{"compound": "trigonal tellurium", "space_group": "P3121", "method": "r²SCAN+D3(BJ)", "volume of the conventional unit cell [Å³]": 102.6, "number of atoms in the cell": 3, "volume per atom [Å³]": 34.19}
{"compound": "Hf3Ti3Fe4Ni2", "space_group": "I4/mmm", "method": "AM05", "volume of the conventional unit cell [Å³]": 331.7, "number of atoms in the cell": 24, "volume per atom [Å³]": 13.82}
{"compound": "Co6NiTa2Sn2", "space_group": "P3m1", "method": "MACE-MPA-0 (machine-learned potential)", "volume of the conventional unit cell (11 atoms) [Å³]": 154.0, "volume per atom [Å³]": 14.00}
{"compound": "CoMn", "space_group": "R-3m", "method": "MACE-MPA-0 (machine-learned potential)", "volume of the conventional unit cell (hexagonal axes, Z = 3) [Å³]": 64.36}